Computed values

Na$_2$CmF$_6$ in P$\bar{3}$; r2SCAN; energy above hull 0.0 meV/atom; cohesive energy 4.54 eV/atom; density 6.08 g/cm³; net moment 6 μB per formula unit; formation energy with spin-orbit coupling -3.330 eV/atom
Al$_2$CrO$_5$ in C2/c; r2SCAN+U; hole mass (along b) 2.0 m_e; hole mass (at 6° from c) 3.3 m_e; hole mass (at 6° from the normal to the bc plane) 18 m_e
Ti$_4$Zn$_3$In in P4/mmm; r2SCAN; field gradient Vzz (Ti) 1.37 ×10²¹ V/m²; field gradient's asymmetry (Ti) 0.22; quadrupole coupling size (Ti) 8.19 MHz; highest NQR line (Ti) 1.75 MHz; field gradient Vzz (In) -13.3 ×10²¹ V/m²; field gradient's asymmetry (In) 0.00
kravtsovite (PdAg$_2$S); r2SCAN (remark: without LO-TO splitting); highest zone-center phonon 337 cm⁻¹
V$_2$FeNi$_9$ in P4/mmm; r2SCAN; states at the Fermi level per eV per atom of its element (V 3d) 1.70; states at the Fermi level per eV per atom of its element (Fe 3d) 0.40; states at the Fermi level per eV per atom of its element (Ni 3d) 0.41
Ba$_6$AgS$_5$ (01$\bar{1}$4) in P$\bar{3}$m1; r2SCAN+rVV10; surface energy 0.5 J/m²
Fm-3m ScSe(100) on I4/m Ba2CaWO6(110); r2SCAN+rVV10 with HSE06 band edges (remark: this method failed a lab check: a barrier's change between two metals on one substrate); electron barrier 0.251 eV; hole barrier 3.99 eV
Y3Ag2Zn9 in Immm; r2SCAN; elastic constant (C44) 43.5 GPa; elastic constant (C55) 32.4 GPa; elastic constant (C66) 46.8 GPa